{"compound": "CsAgSe", "space_group": "Cmcm", "system": "element: Ag", "method": "r²SCAN+rVV10, harmonic", "r2SCAN wavenumber of the lowest Γ-point optical phonon (negative when imaginary) [1/cm]": 25, "max. phonon frequency at q = 0 (r2SCAN, without NAC) [1/cm]": 247, "minimum r2SCAN phonon frequency at cell-doubling zone-boundary points (negative if imaginary) [1/cm]": 7, "r2SCAN imaginary soft-mode frequency (most negative value, 0 if none) [1/cm]": 0, "r²SCAN maximum phonon frequency ω_max [1/cm]": 255, "first moment of the normalized r2SCAN phonon density of states [1/cm]": 92}
{"compound": "CsIr2La2Si7", "space_group": "Cmcm", "method": "r²SCAN, harmonic", "r2SCAN wavenumber of the lowest Γ-point optical phonon (negative when imaginary) [1/cm]": 23, "max. phonon frequency at q = 0 (r2SCAN, without NAC) [1/cm]": 371, "minimum r2SCAN phonon frequency at cell-doubling zone-boundary points (negative if imaginary) [1/cm]": 7, "r2SCAN imaginary soft-mode frequency (most negative value, 0 if none) [1/cm]": 0, "r²SCAN maximum phonon frequency ω_max [1/cm]": 412, "first moment of the normalized r2SCAN phonon density of states [1/cm]": 198}